{"formula": "baddeleyite-type hafnium oxide", "case": "substitutional Sr impurity at the Hf site paired with a F interstitial defect", "xc": "PBE0", "remark": "Sr_Hf–F_i(-1) can rearrange into a lower defect; the host may rearrange around Sr_Hf–F_i(-1); Sr_Hf–F_i can rearrange into a lower defect", "(-1/-3) defect level above the top of the valence band [eV]": 2.62}
{"formula": "V4Mn3Ga", "sg": "Pmmm", "xc": "r2SCAN", "Re(ε) at 633 nm": 5.7, "ε″(633 nm)": 19}
{"formula": "HgK2S4Si", "sg": "C2, no. 5", "xc": "r2SCAN+rVV10", "m_e* (DOS) [m₀]": 0.90, "N_c at 300 K [cm^-3]": 2.1e+19, "gap to the next-higher conduction band [eV]": 1.45, "hole eff. mass [m₀]": 1.6, "DOS effective mass m*_DOS (holes) [m₀]": 1.7, "effective density of states in the valence band at 300 K [cm^-3]": 5.3e+19}
{"formula": "Gd4O12Zr3", "sg": "P1, no. 1", "xc": "r2SCAN", "cell volume per atom [Å^3/atom]": 13.5}
{"formula": "PtTe2Th3", "sg": "C2/m, no. 12", "case": "(10-1)-oriented surface", "xc": "r2SCAN+rVV10", "electron work function [eV]": 3.18}
{"formula": "C3Hf2OZr2", "sg": "R-3m, no. 166", "case": "pressure: 15 GPa", "xc": "AM05", "density of states within about 0.2 eV of the Fermi energy [states/eV per atom]": 0.287}
{"formula": "Cr4S3Se3", "sg": "R3, no. 146", "xc": "r2SCAN", "remark": "without LO-TO splitting", "highest-frequency Γ mode without LO–TO splitting [cm⁻¹]": 341}
{"formula": "BiScO3 (bismuth scandate)", "sg": "C2/m, no. 12", "xc": "r2SCAN shifted to the HSE06 gap", "long-wavelength index of refraction": 2.25, "electronic dielectric constant": 5.05, "RI at 589 nm": 2.33, "Δn(λ → ∞)": 0.090, "birefringence (λ = 589 nm)": 0.117, "Abbe number": 20}
{"formula": "Fe4Hf3O12", "sg": "R3m, no. 160", "xc": "r2SCAN+U", "formation energy from the elements [eV/atom]": -2.56}
{"formula": "AsLaNiPRh", "sg": "P4/nmm, no. 129", "xc": "r2SCAN", "magnitude of C_Q(Ni) [MHz]": 2.14, "highest zero-field quadrupole resonance frequency of the Ni nuclei [MHz]": 1.07, "principal EFG component V_zz at the Rh site [×10²¹ V/m²]": -5.15, "η of the EFG at Rh": 0.00, "principal EFG component V_zz at the As site [×10²¹ V/m²]": -12.5, "η of the EFG at As": 0.00}
{"formula": "ScOF (scandium oxyfluoride)", "sg": "P21/m, no. 11", "xc": "HSE06", "calculated smallest direct gap [eV]": 6.43}
{"formula": "Ba2IKO6", "sg": "R-3, no. 148", "case": "+1.6% axial strain in the [11-20] direction", "xc": "HSE06+BSE", "remark": "doubtful: the cells may differ in a second way, such as a distortion that only some of them made, so their differences needn't come from the stated change", "binding energy of the lowest Q = 0 exciton [eV]": 1.523}
{"formula": "MgS3TlY", "sg": "Cmcm, no. 63", "xc": "r2SCAN+rVV10", "net spin moment [μB per atom]": 0.00}
{"formula": "Ba3(PSe4)(PO4)", "sg": "P-1", "xc": "r2SCAN + spin-orbit coupling", "undoped conductivity σ divided by scattering time τ at 900 K [×10¹⁸ per Ω m s]": 0.00011}
{"formula": "AlB2-type zirconium diboride", "case": "neutral B monovacancy, in the boron-rich limit", "xc": "r2SCAN", "E_f [eV]": 3.43}
{"formula": "Al2RhTi2", "sg": "R3m, no. 160", "xc": "r2SCAN-L", "density of states within about 0.2 eV of the Fermi energy [states/eV per atom]": 0.867}
{"formula": "Br2CeCs2S2", "sg": "I4/mmm, no. 139", "xc": "r2SCAN+rVV10 shifted to the HSE06 gap", "refractive index perpendicular to the c axis at 589 nm": 2.28, "refractive index n_c at 589 nm": 2.00}
{"formula": "AsBO3Se", "sg": "P21, no. 4", "xc": "r2SCAN+rVV10", "cell volume per atom [Å^3/atom]": 14.9}
{"formula": "AsS2", "sg": "C2/m, no. 12", "xc": "r2SCAN+D3(BJ)", "calculated minimum vertical band gap [eV]": 1.324}
{"formula": "MnO6RhV", "sg": "P-31c, no. 163", "xc": "r2SCAN+U", "energy separation to the next valence band of the same spin [eV]": 0.00}
{"formula": "FeCo2AlC", "sg": "P4/mmm", "case": "+2% biaxial strain in the (100) plane, other dimensions held", "xc": "PBEsol", "net spin moment [μB per atom]": 0.21}
{"formula": "Al3NO3", "sg": "R-3m, no. 166", "case": "substitutional Mg impurity at the Al site, on the 3a site, fractional coordinates 0, 0, 0", "xc": "r2SCAN with HSE06 band edges", "remark": "further charges may be stable", "(0/-1) defect level above the top of the valence band [eV]": 1.31, "(0/-1) defect level below the bottom of the conduction band [eV]": 4.54}
{"formula": "Eu2Mg17", "sg": "P63/mmc", "xc": "r2SCAN", "N(E_F) [per eV per atom]": 0.46}
{"formula": "AsSSi", "sg": "P-1, no. 2", "case": "holes", "xc": "HSE06 + spin-orbit coupling", "Seebeck coefficient S at T = 600 K and doping concentration 1e+18 cm⁻³ [μV K⁻¹]": 623, "Seebeck coefficient S at T = 600 K and doping concentration 1e+19 cm⁻³ [μV K⁻¹]": 425, "Seebeck coefficient S at T = 600 K and doping concentration 1e+20 cm⁻³ [μV K⁻¹]": 231, "Seebeck coefficient S at T = 600 K and doping concentration 1e+21 cm⁻³ [μV K⁻¹]": 74}